Computed values

We ran anisotropic Eliashberg theory in PBEsol on NbSiAs (space group No. 129) and found that its anisotropic Eliashberg Tc is 0.0 K. Experiment gives it a superconducting temperature of 8.2 K (PbFCl type).